1. orthorhombic Li5Hg3 (Cmmm, no. 65): r2SCAN cell volume (16 atoms) 279.4 Å³
2. CsBi(SeO4)2 (R-3): r2SCAN cell volume (hexagonal axes) 666.0 Å³, number of formula units Z 3
3. monoclinic Mg2Sc3Hf3N8 (C2/m, no. 12): r2SCAN cell volume 361.6 Å³, number of formula units Z 2, volume per atom 11.30 Å³
4. polar orthorhombic ZrO2: PET-MAD-S 1.6 (machine-learned potential) cell volume 136.4 Å³, number of atoms in the cell 12, volume per atom 11.37 Å³
5. tetragonal Ru4PdGa5 (P4/mmm, no. 123): r2SCAN cell volume 136.5 Å³, number of atoms in the cell 10, volume per atom 13.65 Å³
6. monoclinic Pb3Se2Cl2 (C2/m, no. 12): r2SCAN+rVV10 cell volume (Z = 2) 426.4 Å³, volume per atom 30.46 Å³
7. tetragonal FeSb2O4 (P42/mbc, no. 135): PBE+U cell volume 469.6 Å³, number of formula units Z 4
8. orthorhombic NiGa (Cmcm, no. 63): r2SCAN cell volume 99.52 Å³, number of formula units Z 4
9. Sr3LaCu2O8 (Amm2): r2SCAN cell volume 364.3 Å³, number of formula units Z 2
10. AlB2-type VB2 (P6/mmm, no. 191): PBE cell volume 23.52 Å³, number of atoms in the cell 3
11. NbPTe3Se (P2): r2SCAN+rVV10 cell volume 1868 Å³, number of formula units Z 12, volume per atom 25.95 Å³
12. KIrSe2 (R-3m): SCAN cell volume (hexagonal axes, 12 atoms) 269.2 Å³
13. Si19C21 (C2): r2SCAN cell volume (80 atoms) 807.2 Å³
14. monoclinic AuIn2 (C2/m, no. 12): PBE cell volume (Z = 4) 288.6 Å³
15. wurtzite GaSb (P63mc, no. 186): r2SCAN cell volume 115.3 Å³, number of formula units Z 2
16. rhombohedral Zr3NbS8 (R-3m, no. 166): r2SCAN+rVV10 cell volume (hexagonal axes, 36 atoms) 803.1 Å³
17. monoclinic Ir3Te4S2 (C2/m, no. 12): r2SCAN cell volume 389.5 Å³, number of formula units Z 2
18. monoclinic Ta2NbOs3Rh6 (C2/m, no. 12): optPBE-vdW cell volume (24 atoms) 360.0 Å³
19. rhombohedral SnSc2Te4 (R-3m, no. 166): r2SCAN+rVV10 cell volume (hexagonal axes) 645.4 Å³, number of formula units Z 3
20. monoclinic Mg3AsClI2 (Pm, no. 6): PBEsol cell volume 226.2 Å³, number of atoms in the cell 7
21. tetragonal BaCl2 (P42/mnm, no. 136): r2SCAN+rVV10 cell volume 234.6 Å³, number of formula units Z 2
22. monoclinic TlGa3O6 (Cm, no. 8): HSE06 cell volume (20 atoms) 236.0 Å³, volume per atom 11.80 Å³
23. Ca3Pd4Si4 (I4/mmm): r2SCAN cell volume 418.4 Å³, number of atoms in the cell 22, volume per atom 19.02 Å³
24. orthorhombic Sr2BiTaO6 (Amm2, no. 38): MACE-MPA-0 (machine-learned potential) cell volume (20 atoms) 486.5 Å³, volume per atom 24.33 Å³
25. cubic Mg4Pt4Zn3In (P-43m, no. 215): r2SCAN cell volume 229.5 Å³, number of atoms in the cell 12
26. monoclinic CdSnSTe (P2/m, no. 10): PET-OMAD-S (machine-learned potential) cell volume 199.9 Å³, number of formula units Z 2, volume per atom 24.99 Å³
27. tetragonal Sc4HfCo5 (P4/mmm, no. 123): r2SCAN cell volume 155.6 Å³, number of atoms in the cell 10
28. MgNb2B6 (P6/mmm): PBEsol cell volume 81.47 Å³, number of formula units Z 1
29. trigonal Zn8S3Se3Te2 (P3m1, no. 156): Stillinger-Weber (force field) cell volume 373.6 Å³, number of formula units Z 1
30. PbS (P63/mmc): SOGGA cell volume 102.4 Å³, number of formula units Z 2
31. trigonal NbSn2S2Se4 (P3m1, no. 156): r2SCAN+D3(BJ) cell volume (9 atoms) 214.4 Å³, volume per atom 23.82 Å³
32. cubic MnFe7 (Fm-3m, no. 225): PBEsol (remark: doubtful) cell volume (32 atoms) 328.1 Å³